ScHfAu4 (P4/mmm) by r2SCAN meta-GGA → unit cell volume 109.8 Å³, number of atoms in the cell 6